DFT results

When Ba2CeFeO6 [Fm-3m] is calculated with r2SCAN+U, the average QTAIM atomic volume of Ba is 22.4 Å^3, the average QTAIM atomic volume of Ce is 14.6 Å^3, the average QTAIM atomic volume of Fe is 7.1 Å^3 and the average QTAIM atomic volume of O is 13.3 Å^3.

We ran r2SCAN+U on clinopyroxene SrMnGe2O6 and found that its heat of formation is -2.32 eV/atom.

We ran r2SCAN+U on ScSnMoO6 [#102] and found that its antiferromagnetic transition temperature is 20 K, its MFA critical temperature Tc is 31 K, its TCW is -32 K, its spin-wave bandwidth is 17 meV, its highest magnon speed is 12 km s⁻¹ and its magnon velocity (minimum) is 5.2 km s⁻¹.

We ran HISS on Li7Al [#2] and found that its calculated VBM–CBM gap is 0.00 eV.

When ScTiRhIr [F-43m] is calculated with DFT-r2SCAN, the bare plasma frequency ωpl is 4.60 eV, the Fermi-surface rms average of vF is 4.11 ×10⁵ m/s and the product of resistivity and mean free path is 9.91 ×10⁻¹⁶ Ω m².

We ran r2SCAN+rVV10 on P42/mnm IrO2(101) on I-42d MgGeAs2(101) and found that its minimum atom–atom distance between film and substrate is 1.86 Å and its interface dipole potential is 1.27 eV.

When Cu5SiSb [#123] is calculated with DFT-r2SCAN, the heat of formation is 0.04 eV/atom.

When Ba3Rh6PtB2 [#166] is calculated with DFT-r2SCAN, the ρλ product along the least favorable axis is 21.4 ×10⁻¹⁶ Ω m².

We ran DFT-HSE06 on Y3AgSiS7 [#173] and found that its calculated lowest direct bandgap is 3.00 eV and its calculated band-gap energy (incl. SOC) is 2.78 eV.

When Ag2CdO4 [I41/a] is calculated with r2SCAN with HSE06 band edges (remark: only lower bounds), the p-type Fermi-level pinning energy relative to the valence band maximum is 0.25 eV and the n-type doping limit (E_CBM − EF) is -1.06 eV.

When La8PdAl2 [C2/m] is calculated with DFT-r2SCAN, the ε1 at 633 nm is -8.7 and the ε″(633 nm) is 25.

When Cs2KIF8 [#119] is calculated with r2SCAN shifted to the HSE06 gap + spin-orbit coupling, the direct absorption onset at α = 1 μm⁻¹ is 4.98 eV, the calculated excess of the optical onset over the energy gap is 0.01 eV, the direct absorption onset at α = 10 μm⁻¹ is 4.98 eV, the linear absorption coefficient (direct transitions, 589 nm) is 0.00 per μm and the theoretical maximum power conversion efficiency of a 0.5 μm thick solar cell from direct absorption is 0.0 %.

We ran r2SCAN+U on Pb2AcFeO6 [R3] and found that its lead 6s occupation number per atom is 1.3, its centre of gravity of the occupied Pb 6s states with respect to the top of the valence band is -6.76 eV, its lead 6p occupation number per atom is 0.9, its centre of gravity of the occupied Pb 6p states with respect to the top of the valence band is -3.50 eV, its iron 3d occupation number per atom is 5.6 and its centre of gravity of the occupied Fe 3d states with respect to the top of the valence band is -6.05 eV.

We ran DFT-r2SCAN on a (101)-oriented La2Mn2O3Se2 surface [#139] (terminated by a half layer of MnO over La) and found that its outward relaxation of surface O atoms relative to the slab center is -0.23 Å and its outward relaxation of surface Mn atoms relative to the slab center is -0.31 Å.

We ran r2SCAN+rVV10 on Im-3m Cr(100) on I-42m Cu2HgSiTe4(001) (remark: this method failed a lab check: work of separation) and found that its ideal work of separation (W_sep) is 2.23 J/m².

We ran PBEsol+DMFT on CrRePt6 [#123] and found that its maximum dynamically screened moment of a d shell in the paramagnetic state is 4.083 μ_B and its instantaneous d-shell moment (maximum over sites) is 4.207 μ_B.